Simulation summary

Cu<sub>2</sub>InGaO<sub>4</sub> in #164 by HSE06 => complexity factor of the electrons in HSE06 1, electron mass in HSE06, in the lightest direction 0.46 mₑ, electron mass in HSE06, in the heaviest direction 0.47 mₑ, least vertical distance from the electrons' band to the next, near its edge, in HSE06 1 eV, assured complexity factor of the electrons in HSE06 1, assured density-of-states mass of the electrons in HSE06 0.46 mₑ